DFT results

| compound | space group | method | result |
|---|---|---|---|
| RbK2Au3Sb2 | #166 | r2SCAN with spin-orbit coupling | spin splitting at the valence edge in r2SCAN 0.000 meV; Rashba coefficient of the valence edge in r2SCAN 0.00 eV Å; spin splitting at the conduction edge in r2SCAN 0.000 meV; Rashba coefficient of the conduction edge in r2SCAN 0.00 eV Å; valley splitting of the valence edge in r2SCAN 0.000 meV |
| cadmium diarsenide (CdAs2) | #33 | r2SCAN with spin-orbit coupling | spin splitting at the valence edge in r2SCAN 1 meV; spin splitting at the conduction edge in r2SCAN 1 meV; valley splitting of the valence edge in r2SCAN 1 meV |